Computed values

- Ce2Cu2In (P4/mbm): DFT (PBEsol) unit cell volume (Z = 2) 212.4 Å³
- LuGeNO2 (Imma): TM volume of the conventional unit cell (Z = 4) 212.9 Å³
- YSc2Al3N6 (Cm): PET-MAD-S 1.6 (machine-learned potential) unit cell volume 254.2 Å³, number of formula units Z 2, volume per atom 10.59 Å³
- YAgCuSn (F-43m): DFT (PBEsol) cell volume V (16 atoms) 306.0 Å³
- MgAuGa (P-62m): DFT (r2SCAN) cell volume V 159.2 Å³, number of atoms in the cell 9
- Pm2Y2O5Se (P-3m1): DFT (r2SCAN) volume of the unit cell (10 atoms) 161.1 Å³
- CdV2O6 (Fm-3m): DFT (r2SCAN) volume of the unit cell (Z = 4) 405.9 Å³
- KNa3Cu2P2 (Pm): DFT (r2SCAN) cell volume V 169.6 Å³, number of atoms in the cell 8, volume per atom 21.20 Å³
- Ca4MgTe5 (R-3m): PET-OMAD-S (machine-learned potential) cell volume V (hexagonal axes, Z = 3) 899.0 Å³
- Sc4RuPd (P4/mmm): DFT (r2SCAN) cell volume V (6 atoms) 118.4 Å³, volume per atom 19.74 Å³
- GaSc2Au (Fm-3m): DFT (r2SCAN) unit-cell volume (16 atoms) 307.7 Å³, volume per atom 19.23 Å³
- La4PdAg3 (Pmm2): SevenNet-l3i5 (machine-learned potential) unit cell volume 225.7 Å³, number of formula units Z 1
- Mn2Sc2S5 (P2/c): r²SCAN+rVV10 conventional cell volume (18 atoms) 380.9 Å³, volume per atom 21.16 Å³
- Rb2ZnSnTe4 (I-42m): r²SCAN+rVV10 volume of the unit cell 554.2 Å³, number of formula units Z 2, volume per atom 34.64 Å³
- scheelite-type LuVO4 (I41/a): PET-OMAD-S (machine-learned potential) unit cell volume 271.5 Å³, number of atoms in the cell 24, volume per atom 11.31 Å³
- Al2SiSe (I-42d): DFT (r2SCAN) cell volume V 374.9 Å³, number of atoms in the cell 16
- SnGeO4 (Pmn2_1): DFT (PBEsol) unit cell volume 129.5 Å³, number of formula units Z 2
- Ba2Sc2Sn2O (I4/mmm): DFT (PBEsol) volume of the unit cell (14 atoms) 371.9 Å³, volume per atom 26.57 Å³
- L10 CrPt: DFT (r2SCAN) cell volume V (Z = 1) 28.65 Å³, volume per atom 14.33 Å³
- Zn3CoTe5 (P3): r²SCAN+rVV10 cell volume (72 atoms) 1927 Å³
- MnCuF6 (R-3): CHGNet 0.3.0 (machine-learned potential) (remark: not the ground state) volume of the conventional unit cell (hexagonal axes, Z = 3) 297.0 Å³
- PaMnCSb (P4/nmm): DFT (r2SCAN) unit cell volume 160.4 Å³, number of atoms in the cell 8
- FePt2Pd (P4/mmm): DFT (PBEsol) (remark: not the ground state) unit cell volume 56.85 Å³, number of atoms in the cell 4, volume per atom 14.21 Å³
- perovskite CsCdF3: DFT-LDA unit-cell volume 84.80 Å³, number of atoms in the cell 5
- EuZn2P2 (P-3m1): DFT (PBE) unit-cell volume (Z = 1) 99.25 Å³
- orthorhombic BeSiN2 (Pna21): MS2 unit-cell volume 132.6 Å³, number of atoms in the cell 16, volume per atom 8.290 Å³
- Na2SO3 (P-3): RPBE cell volume 177.6 Å³, number of formula units Z 2, volume per atom 14.80 Å³
- Cu2PdGeO5 (P-1): DFT (r2SCAN) volume of the conventional unit cell (72 atoms) 762.5 Å³
- CaNbVO6 (Cm): DFT (PBEsol) unit-cell volume (18 atoms) 231.2 Å³, volume per atom 12.85 Å³
- SrCdCr2O8 (I-4m2): hybrid DFT (HSE06) unit cell volume (24 atoms) 343.3 Å³, volume per atom 14.31 Å³
- BeZnTe2 (Cm): PET-OMat-S (machine-learned potential) cell volume V (Z = 2) 208.7 Å³
- fergusonite SmNbO4: DFT (r2SCAN) volume of the unit cell 310.6 Å³, number of atoms in the cell 24, volume per atom 12.94 Å³